Calculated properties

- rhombohedral MgCdTeSe (R3m): r2SCAN Frohlich coupling (hole) 1.0, Frohlich coupling (electron) 0.50
- InAl3As4 (P-43m): r2SCAN Frohlich coupling (hole) 0.34, Frohlich coupling (electron) 0.32